DFT results

r2SCAN+rVV10 run on rhombohedral AlNi₄PSe₄ (space group R3m) finished: conventional cell volume (hexagonal axes, Z = 6) = 1044 Å³
DFT (r2SCAN) run on tetragonal Ca₂Ni₇GaP₃ (calcium nickel gallium phosphide) (space group I4̄m2) finished: conventional cell volume (26 atoms) = 357.0 Å³, volume per atom = 13.73 Å³
r2SCAN0 run on Sr3Y8CrF32 (space group Pm) finished: conventional cell volume = 566.3 Å³, number of atoms in the cell = 44
PET-OMat-S (machine-learned potential) run on orthorhombic Ti-W-Ni compound Ti₂WNi (space group Cmmm) finished: conventional cell volume (Z = 2) = 119.0 Å³
DFT (r2SCAN) run on tetragonal KMgP (potassium magnesium phosphide) (space group P4/nmm) finished: conventional cell volume (6 atoms) = 149.5 Å³
PET-MAD-S 1.6 (machine-learned potential) run on wolframite InTaO4 (space group P2/c) finished: conventional cell volume (Z = 2) = 144.3 Å³
DFT (r2SCAN) run on monoclinic Gd-Ni-Os-Ga compound Gd₄Ni₃Os₃Ga₂ (space group C2/m) finished: conventional cell volume = 410.4 Å³, number of atoms in the cell = 24
HSE06+D3(BJ) run on monoclinic C₁₈H₈N₄Te₂ (space group C2/m) finished: conventional cell volume = 693.2 Å³, number of atoms in the cell = 64
DFT (r2SCAN) run on LuTcN3 (space group Pnma) finished: conventional cell volume (20 atoms) = 221.2 Å³
hybrid DFT (HSE06) run on triclinic Ga₃Al₅N₄P₄ (space group P1) finished: conventional cell volume = 240.0 Å³, number of formula units Z = 1, volume per atom = 15.00 Å³
DFT (PBEsol) run on rhombohedral HgZnSi₂O₆ (space group R3) finished: conventional cell volume (hexagonal axes) = 270.8 Å³, number of formula units Z = 3, volume per atom = 9.027 Å³
BLYP run on orthorhombic calcium tantalum oxynitride (CaTaO₂N) (space group Pmc2₁) finished: conventional cell volume (Z = 4) = 258.4 Å³
BEEF-vdW run on RePt2SSe5 (space group P3m1) (remark: doubtful: it relaxed to a cell whose proportions differ from the given one's by over 8%) finished: conventional cell volume = 206.6 Å³, number of formula units Z = 1
DFT (r2SCAN) run on trigonal Sr₄Zn₂Sn₃N₈ (strontium zinc tin nitride) (space group P3̄m1) finished: conventional cell volume = 240.2 Å³, number of formula units Z = 1
hybrid DFT (HSE06) run on orthorhombic Mg₂BeS₃ (magnesium beryllium sulfide) (space group Cmc2₁) finished: conventional cell volume (24 atoms) = 468.2 Å³
PET-OMat-S+D3(BJ) (machine-learned potential) run on Rb2NaInCl6 (space group Fm-3m) finished: conventional cell volume (Z = 4) = 1140 Å³, volume per atom = 28.49 Å³
BLYP run on tetragonal Zr-In-Sn compound Zr₂InSn (space group P4/mmm) finished: conventional cell volume (Z = 1) = 93.63 Å³, volume per atom = 23.41 Å³
r2SCAN+rVV10 run on rhombohedral Pa₂H₂SeS₂ (space group R3̄m) finished: conventional cell volume (hexagonal axes, 21 atoms) = 399.4 Å³, volume per atom = 19.02 Å³
DFT (r2SCAN) run on LaMoN3 (space group Pmc21) finished: conventional cell volume = 133.9 Å³, number of formula units Z = 2, volume per atom = 13.39 Å³
DFT (r2SCAN) run on trigonal magnesium germanium nitride (MgGeN₂) (space group P3m1) finished: conventional cell volume = 47.70 Å³, number of formula units Z = 1
DFT (PBEsol) run on rhombohedral Ru-Rh compound RuRh (space group R3̄m) finished: conventional cell volume (hexagonal axes) = 80.43 Å³, number of atoms in the cell = 6, volume per atom = 13.41 Å³
hybrid DFT (HSE06) run on cubic CaTeF₆ (space group Fm3̄m) finished: conventional cell volume = 651.3 Å³, number of atoms in the cell = 32
PET-OMAD-S (machine-learned potential) run on In4SbAs3 (space group Pm-3m) finished: conventional cell volume = 191.6 Å³, number of atoms in the cell = 8
DFT (r2SCAN) run on Cs3CaV2O8 (space group C2/m) finished: conventional cell volume (Z = 2) = 545.2 Å³